* plutonium sesquicarbide (Pu<sub>2</sub>C<sub>3</sub>) (I-43d): r2SCAN cell volume 569.6 Å³, number of formula units Z 8
* PbC (P-6m2): LDA cell volume 32.61 Å³, number of atoms in the cell 2
* Ru<sub>4</sub>CoAl<sub>5</sub> (P4/mmm): PET-OMat-S (machine-learned potential) cell volume (Z = 1) 132.2 Å³, volume per atom 13.22 Å³
* Mg<sub>4</sub>S<sub>2</sub>SeTe (P3m1): PBEsol cell volume 206.7 Å³, number of atoms in the cell 8, volume per atom 25.83 Å³
* YAlGeO<sub>5</sub> (Pbam): PBEsol cell volume (Z = 4) 338.0 Å³
* BiSbSeTe<sub>2</sub> (Cm): LDA cell volume 300.9 Å³, number of formula units Z 2
* VRu<sub>2</sub>TaO<sub>8</sub> (Cmm2): SevenNet-0 (machine-learned potential) cell volume 267.5 Å³, number of atoms in the cell 24
* ordered Si<sub>0.25</sub>Ge<sub>0.75</sub> (P3m1): PBEsol cell volume (4 atoms) 90.05 Å³, volume per atom 22.51 Å³
* Sr3MgCo2O6 (C2): r2SCAN+rVV10 (remark: not the ground state) cell volume (24 atoms) 359.8 Å³
* ordered In<sub>0.8</sub>Ga<sub>0.2</sub>N (Cmc2<sub>1</sub>): r2SCAN+rVV10 cell volume (40 atoms) 580.8 Å³, volume per atom 14.52 Å³
* CuZn2AlS4 (Pmn21): HSE06 cell volume 309.8 Å³, number of atoms in the cell 16
* Zr<sub>4</sub>Co<sub>7</sub>Ge<sub>6</sub> (Im-3m): MACE-MPA-0 (machine-learned potential) cell volume (34 atoms) 496.3 Å³